Simulation summary

r²SCAN run on SrPdAgGe2 [I-4m2, no. 119] finished: electrons per atom (filled shells, Pd 4d) = 9.4, band centre from the Fermi level (filled shells, Pd 4d) = -3.05 eV, electrons per atom (filled shells, Ag 4d) = 9.8, band centre from the Fermi level (filled shells, Ag 4d) = -5.33 eV, electrons per atom (filled shells, Ge 4s) = 1.5, band centre from the Fermi level (filled shells, Ge 4s) = -8.68 eV
r²SCAN run on Fe8Co2Si [C2/m], (20-1) surface finished: surface energy = 2.42 J/m²